Simulation summary

PbRbI3 (space group No. 62) | r²SCAN | unit cell volume (Z = 4): 886.2 Å³ | volume per atom: 44.31 Å³
CaGeCS (space group No. 25) | PET-MAD-S 1.6 (machine-learned potential) | volume of the unit cell: 78.92 Å³ | number of formula units Z: 1 | volume per atom: 19.73 Å³
hexagonal close-packed Mg | SCAN+rVV10 | volume of the unit cell: 44.84 Å³ | number of atoms in the cell: 2 | volume per atom: 22.42 Å³
W3AsTe5 (space group No. 12) | r2SCAN+rVV10 | unit cell volume (36 atoms): 888.5 Å³
MnFeIr2Co2Ga2 (space group P-4m2) | GGA-PBEsol | unit cell volume: 100.3 Å³ | number of atoms in the cell: 8
LuNiGe2 (space group Cmcm) | r²SCAN | unit-cell volume (16 atoms): 270.6 Å³
Th4Ge3Sb (space group No. 65) | r²SCAN | conventional cell volume (Z = 2): 469.9 Å³
Mn2TaHf (space group No. 225) | PET-OMat-S (machine-learned potential) | unit cell volume: 239.4 Å³ | number of formula units Z: 4